First-principles data

formula & symmetry & method & result \\
\hline
Ba2ZrSe4 & P4_2/ncm, tetragonal & derived from perturbation theory for the dielectric response (r2SCAN) & maximum refractive index n over all polarization directions 2.80; max. principal BEC of Zr 8.35 e \\
Rb2PdAs2 & Cmcm, orthorhombic & derived from perturbation theory for the dielectric response (r2SCAN) & maximum refractive index n over all polarization directions 3.02; ⟨Z*⟩(Pd) -0.20 e \\
RaZrS3 & Pm-3m, cubic & derived from perturbation theory for the dielectric response (r2SCAN) & maximum refractive index n over all polarization directions 2.91; max. principal BEC of Zr 8.03 e \\
PbBi2Po2Te2 & R-3m, rhombohedral & derived from perturbation theory for the dielectric response (r2SCAN) & maximum refractive index n over all polarization directions 5.85; ⟨Z*⟩(Bi) 6.80 e \\
demicheleite-(I) (bismuth sulfoiodide) & Pnma, orthorhombic & derived from perturbation theory for the dielectric response (r2SCAN) & maximum refractive index n over all polarization directions 3.28; ⟨Z*⟩(Bi) 4.39 e \\